According to r²SCAN, Y3Tl4Ge [No. 140] has a unit cell volume of 820.5 Å³ and a number of formula units Z of 4.

At the GGA-PBEsol level, Ga2AlP3 [No. 156] shows a unit cell volume of 242.7 Å³, a number of formula units Z of 2 and a volume per atom of 20.23 Å³.

At the r²SCAN level, X2-Y2SiO5 [C2/c] shows a unit cell volume of 858.2 Å³ and a number of atoms in the cell of 64.

According to PET-OMAD-S (machine-learned potential), Rb2AuAgS2 [No. 12] has a volume of the conventional unit cell (12 atoms) of 397.1 Å³.

According to GGA-PBEsol, WGe2 [Fmmm] has a conventional cell volume of 178.9 Å³ and a number of formula units Z of 4.

At the PET-OMAD-S+D3(BJ) (machine-learned potential) level, Mo4S4Se3Te [No. 6] shows a unit cell volume of 215.6 Å³ and a number of formula units Z of 1.

According to r²SCAN, Tm4B6O15 [C2/c] has a cell volume V of 919.0 Å³ and a number of formula units Z of 4.

At the GGA-PBEsol level, BaSrTi2O6 [No. 123] shows a unit-cell volume (10 atoms) of 122.4 Å³.

At the HSE06+D3 level, In2TeSe2 [No. 166] shows a conventional cell volume (hexagonal axes, 15 atoms) of 385.4 Å³.

According to r²SCAN, Sr3Pt2Ga [No. 62] has a cell volume V of 684.0 Å³, a number of atoms in the cell of 24 and a volume per atom of 28.50 Å³.

According to GGA-PBE, Ag2Se [No. 194] has a unit cell volume of 1492 Å³ and a number of atoms in the cell of 18.

According to r²SCAN, BaLu2O4 [No. 227] has a cell volume (56 atoms) of 943.0 Å³ and a volume per atom of 16.84 Å³.

According to GGA-PBEsol, Ba3HfTi2O9 [No. 35] has a unit cell volume (30 atoms) of 397.2 Å³.

According to TM, TiMoSi2 [No. 31] has a unit cell volume (8 atoms) of 114.2 Å³.

According to GGA-PBEsol, Al4GaN5 [No. 119] has a cell volume V of 213.1 Å³, a number of atoms in the cell of 20 and a volume per atom of 10.66 Å³.

According to GGA-PBEsol, MgPb3O4 [No. 215] has a conventional cell volume of 150.0 Å³ and a number of formula units Z of 1.

According to r²SCAN, Eu2RhIr [No. 225] has a cell volume (Z = 4) of 337.4 Å³ and a volume per atom of 21.09 Å³.

According to r2SCAN+D3(BJ), spinel CdAl2O4 has a unit cell volume of 582.5 Å³ and a number of formula units Z of 8.

At the GGA-PBEsol level, In2GaSb3 [P3m1] shows a cell volume V of 195.6 Å³ and a number of atoms in the cell of 6.

According to r²SCAN, Y3Mn2Co13 [No. 65] has a unit cell volume of 513.4 Å³ and a number of formula units Z of 2.

At the r²SCAN level, Mn6InGa3Al2 [No. 8] shows a unit cell volume of 351.0 Å³ and a number of atoms in the cell of 24.

According to GGA-PBEsol, B2 NiMn has a unit cell volume (2 atoms) of 23.62 Å³.

At the PET-OMat-S (machine-learned potential) level, AgInCdSiSe4 [No. 82] shows a unit cell volume (16 atoms) of 473.5 Å³.

At the rigid-ion Morse (force field) level, rutile GeO2 [No. 136] shows a unit cell volume of 56.43 Å³, a number of formula units Z of 2 and a volume per atom of 9.405 Å³.